We ran r2SCAN on Zn2Pb2SSe2Te [Amm2] and found that its energy of formation is -0.51 eV per atom. When AgIn2Sn [No. 8] is calculated with HSE06 (remark: doubtful: it includes the strain energy of another functional's geometry), the energy of formation is 0.08 eV per atom. When pyrite-type MnS2 is calculated with rev-vdW-DF2, the energy of formation is -0.59 eV per atom. Experimentally, MnS2 (Pa-3) has a formation enthalpy of -223.8 kJ/mol (hauserite, 298.15 K). When BaBiO6Pu [No. 163] is calculated with r2SCAN, the energy of formation is -2.30 eV per atom. When ZrSiSe [P4/nmm] is calculated with r2SCAN+rVV10, the energy of formation is -1.24 eV per atom. We ran r2SCAN on Hg2MnN4P [No. 42] and found that its energy of formation is 0.14 eV per atom. We ran LDA on Ba3S4Sn [No. 123] (remark: doubtful: it includes the strain energy of another functional's geometry) and found that its energy of formation is -1.77 eV per atom. When Cd2Mg3S3Se2 [No. 44] is calculated with PBEsol, the energy of formation is -1.04 eV per atom. When GaIr2LaTi [No. 119] is calculated with MS-PBEl, the energy of formation is -0.77 eV per atom. We ran r2SCAN+D3(BJ) on C10H8Cl2CuI2N2 [No. 2] and found that its energy of formation is -0.12 eV per atom. When B2 BaTe is calculated with r2SCAN+rVV10, the energy of formation is -1.97 eV per atom. Measurements on BaTe (Fm-3m) find a formation enthalpy of -64.4 kcal/mol (298 K). When F2OTe [No. 4] is calculated with r2SCAN+rVV10, the energy of formation is -1.87 eV per atom. When RbCaSnCl5 [C2/c] is calculated with r2SCAN+rVV10, the energy of formation is -2.04 eV per atom. We ran r2SCAN on CuRu2Sn [No. 28] and found that its energy of formation is 0.02 eV per atom. When Al2GeNi2Pt [No. 123] is calculated with r2SCAN, the energy of formation is -0.55 eV per atom. When ZrTa2C2 [Immm] is calculated with r2SCAN, the energy of formation is -0.76 eV per atom.